{"compound": "LiCdP", "space_group": "No. 186", "method": "PET-OMAD-S (machine-learned potential)", "V/N [Å³ per atom]": 18.3}
{"compound": "Mg4Ag3", "space_group": "No. 139", "method": "r2SCAN", "V/N [Å³ per atom]": 18.6}